{"compound": "Al2Ta6O11", "space_group": "P-3m1", "method": "r2SCAN, harmonic, at constant volume", "harmonic heat capacity at 298 K by r2SCAN [J/(mol K)]": 352}
{"compound": "Mg₂NbN₃", "space_group": "No. 14", "method": "r2SCAN, harmonic, at constant volume", "harmonic heat capacity at 298 K by r2SCAN [J/(mol K)]": 109.2}
{"compound": "Cu3O2", "space_group": "R-3m", "method": "r2SCAN, harmonic, at constant volume", "harmonic heat capacity at 298 K by r2SCAN [J/(mol K)]": 100.5}
{"compound": "CuZn₇", "space_group": "No. 225", "method": "r2SCAN, harmonic, at constant volume", "harmonic heat capacity at 298 K by r2SCAN [J/(mol K)]": 192.8}
{"compound": "Ni7PtSi8", "space_group": "P-1", "method": "r2SCAN, harmonic, at constant volume", "harmonic heat capacity at 298 K by r2SCAN [J/(mol K)]": 349}
{"compound": "ZnSiAsP", "space_group": "No. 24", "method": "r2SCAN, harmonic, at constant volume", "harmonic heat capacity at 298 K by r2SCAN [J/(mol K)]": 86.4}
{"compound": "Zr₃TiB₈", "space_group": "No. 191", "method": "r2SCAN, harmonic, at constant volume", "harmonic heat capacity at 298 K by r2SCAN [J/(mol K)]": 187}
{"compound": "Ti₄CO₅", "space_group": "No. 5", "method": "r2SCAN, harmonic, at constant volume", "harmonic heat capacity at 298 K by r2SCAN [J/(mol K)]": 188}